DFT results

G0W0 from r²SCAN (with r²SCAN's spin-orbit coupling added) predicts that Ti2SnO6 (titanium tin oxide) (space group P42/mnm) has a theoretical offset of the smallest direct gap above the band gap in G0W0 with SOC of 0.00 eV.